Computed values

At the BEEF-vdW level, Hf3SnH (No. 221) shows a compression modulus of 122 GPa.